When RbUBr5 (space group C2/c, no. 15) is calculated with r2SCAN+U, the energy above hull is 36 meV/atom and the density is 4.22 g/cm³.
In the lab, Bi4Ti3O12 (phase not stated) shows a density of 7.85 g/cm³ (298 K, orthorhombic crystals). When BIT (space group C2/m, no. 12) is calculated with r²SCAN, the energy above hull is 30 meV/atom, the cohesive energy is 5.27 eV/atom, the density is 7.91 g/cm³ and the formation energy with spin-orbit coupling is -2.160 eV/atom.
When Na6RhF12 (space group P-1, no. 2) is calculated with r²SCAN, the energy above hull is 47 meV/atom, the cohesive energy is 3.53 eV/atom and the density is 2.97 g/cm³.
We ran r²SCAN on Na3MoN3 (space group Cc, no. 9) and found that its energy above hull is 0.0 meV/atom, its cohesive energy is 3.86 eV/atom and its density is 3.26 g/cm³.
We ran r2SCAN+rVV10 on Na2MgZr2Te6 (space group C2/m) and found that its energy above hull is 22 meV/atom, its cohesive energy is 3.89 eV/atom, its density is 5.04 g/cm³ and its formation energy with spin-orbit coupling is -1.061 eV/atom.
When Na2TlAlF6 (space group R3) is calculated with r²SCAN, the energy above hull is 64 meV/atom, the cohesive energy is 4.44 eV/atom, the density is 4.53 g/cm³ and the formation energy with spin-orbit coupling is -3.111 eV/atom.
When CsNiScBr6 (space group P312, no. 149) is calculated with r2SCAN+U+rVV10, the energy above hull is 66 meV/atom and the density is 3.75 g/cm³.
We ran r2SCAN+rVV10 on K2MgS2 (space group Ibam, no. 72) and found that its energy above hull is 0.0 meV/atom, its cohesive energy is 3.49 eV/atom and its density is 2.04 g/cm³.